Task: estimate the optB88-vdW result for intermetallic PtAgCu$_2$ in No. 65.
Answer: unit cell volume (Z = 2) 115.9 Å³